[r²SCAN] GaMgON (Pca2_1) (remark: signs depend on the cell's orientation): piezoelectric stress constant (e15) = 0.42 C/m², piezoelectric stress constant (e24) = 0.45 C/m², piezoelectric stress constant (e31) = 0.55 C/m², piezoelectric stress constant (e32) = 0.52 C/m², piezoelectric stress constant (e33) = -1.23 C/m²